DFT results

Crystal, Symmetry, Case, Method, Lattice thermal conductivity κL [W m-1 K-1], Phonon thermal conductivity of the isotopically pure crystal [W m-1 K-1], Phonon thermal conductivity for a grain size of 100 nm [W m-1 K-1], Lattice contribution to the thermal diffusivity [mm²/s], Isochoric heat capacity Cv [MJ/(m³ K)], Heat-capacity-weighted phonon–phonon linewidth in per cent of frequency
Mg2Ni2Ta2O9, P-3c1, at 600 K, r2SCAN+U, 3.9, 4.0, 2.9, 1.1, 3.58, 4.4